Simulation summary

* MoAl5 in P321: EAM (force field) unit cell volume 1023 Å³, number of formula units Z 10
* Ti2Cr6C4AsP3 in Cm: DFT (PBEsol) unit-cell volume 345.9 Å³, number of atoms in the cell 32
* Cu6GaO8Br in Fm-3m: r2SCAN meta-GGA volume of the conventional unit cell (Z = 4) 727.7 Å³, volume per atom 11.37 Å³
* Si5O6 in P-4m2: r2SCAN+U volume of the unit cell (11 atoms) 210.4 Å³
* Cd2Pt3Si in R-3m: SevenNet-0 (machine-learned potential) unit cell volume (hexagonal axes, Z = 3) 306.3 Å³, volume per atom 17.02 Å³
* LuCo2Si2 in I4/mmm: r2SCAN meta-GGA conventional cell volume (Z = 2) 138.9 Å³, volume per atom 13.89 Å³
* Mn2AlB2 MAB phase in Cmmm: DFT (PBEsol) volume of the conventional unit cell 88.87 Å³, number of atoms in the cell 10
* ordered BaZn2Si1.5Ge0.5 in Amm2: MACE-MPA-0 (machine-learned potential) cell volume V (20 atoms) 429.8 Å³, volume per atom 21.49 Å³
* Gd7InV8F48 in Fm-3m: r2SCAN+U unit-cell volume (256 atoms) 4539 Å³
* PdAuSb4 in P4/mmm: rMS-RPBEl cell volume V 149.1 Å³, number of atoms in the cell 6
* Ti3TaO3N in P-62m: r2SCAN meta-GGA unit cell volume (Z = 3) 252.7 Å³
* In2AlAsP2 in R-3m: r2SCAN+rVV10 unit cell volume (hexagonal axes) 887.0 Å³, number of formula units Z 6
* V2MoW in Pmmm: DFT (PBEsol) cell volume 56.90 Å³, number of formula units Z 1
* Ba3Mg2Hf3As10 in Amm2: DFT (PBE) cell volume (Z = 2) 902.7 Å³, volume per atom 25.07 Å³
* Y2CuSi3 in P6/mmm: r2SCAN meta-GGA unit-cell volume (12 atoms) 224.4 Å³
* Sc3Zn2In in P4/mmm: PET-OMat-S (machine-learned potential) unit cell volume 120.5 Å³, number of formula units Z 1
* zinc blende GaBi: r2SCAN meta-GGA cell volume V (8 atoms) 256.5 Å³
* ordered Na0.5Li0.5NbS3 in R3: DFT (PBEsol) volume of the unit cell (hexagonal axes, 30 atoms) 602.8 Å³, volume per atom 20.09 Å³
* In3Ga2P4As in Imm2: HSE06 hybrid DFT cell volume 480.1 Å³, number of formula units Z 2, volume per atom 24.00 Å³
* Ba2PdPH in P21/m: r2SCAN meta-GGA unit cell volume 255.6 Å³, number of formula units Z 2
* PbZn2PAs in P4mm: PET-OMat-S (machine-learned potential) volume of the conventional unit cell (Z = 1) 120.9 Å³
* TaFeNi2 in P4/mmm: BEEF-vdW unit cell volume 49.88 Å³, number of formula units Z 1
* Sr3CaAu in Pm-3m: vdW-DF-cx conventional cell volume (5 atoms) 214.5 Å³
* TiMoCo2Si2 in Pmn2_1: DFT (PBE) cell volume (12 atoms) 153.0 Å³